Nb3SBr7 (space group P3m1) by r²SCAN+rVV10 and r²SCAN → Frohlich coupling strength for holes 1.66, polaron binding energy for holes 39 meV, m* (hole polaron) 5.5 m_e, average ħω_LO 23 meV
hexagonal Ti2PtAl3 (space group P6_3/mmc, #194), +3% biaxial strain parallel to (0001) by PBEsol → εzz (z normal to the (0001) plane) -1.987 %
Sr5TaN4F2 (space group Amm2) by r2SCAN (remark: has imaginary modes; without LO-TO splitting) → highest Γ-point phonon frequency 784 cm^-1
trigonal CaFePuO6 (space group P-31c, #163) by r²SCAN+U → Nv at 300 K 7.8e+20 cm⁻³, spacing between the uppermost valence band and the next one of like spin 0.00 eV, energy separation between the spin-up and spin-down valence-band maxima 0.29 eV
HoAuIn (space group P-62m) by r2SCAN → mean Bader basin volume V_Bader of Ho 16.8 Å3, mean Bader basin volume V_Bader of Au 27.9 Å3, mean Bader basin volume V_Bader of In 22.4 Å3
monoclinic Pb5SeS4 (space group C2/m, #12) by r²SCAN+rVV10 shifted to the HSE06 gap → computed onset energy in excess of the band gap Eg 0.15 eV, optical absorption edge at 10 μm⁻¹ (direct transitions only) 1.93 eV, α_direct at λ = 589 nm 14 per μm, ideal solar cell efficiency for a 0.5 μm thick absorber with direct absorption only 22.8 %
rhombohedral SrCa2Zn2Ga2 (space group R-3m, #166) by r2SCAN → electronic DOS at the Fermi energy 0.37 per eV per atom
tetragonal CrHfTaO6 (space group P4_2nm, #102) by r²SCAN+U → basal-plane hole effective mass 5.9 m_e, hole mass parallel to the c-axis 11 m_e